Crystal; Space group; Functional; Mean electron mass [electron masses]
Gd2TiO5; P21/c; r2SCAN; 3.30